DFT results

Task: estimate the PET-MAD-S 1.6 (machine-learned potential) result for InScYN3 (P3m1).
Answer: VRH shear modulus G 105.6 GPa, VRH Young's modulus 263.4 GPa, single-crystal elastic constant C11 337.3 GPa, single-crystal elastic constant C12 98.53 GPa, single-crystal elastic constant C13 83.82 GPa and single-crystal elastic constant C33 351.8 GPa